First-principles data

According to DFT (PBEsol), Co3Fe6Ge2Sn7 in P6/mmm has a volume of the conventional unit cell (Z = 1) of 288.0 Å³. According to PET-OMat-S+D3(BJ) (machine-learned potential), AuIS2 in C2221 has a volume of the conventional unit cell of 449.8 Å³ and a number of atoms in the cell of 16.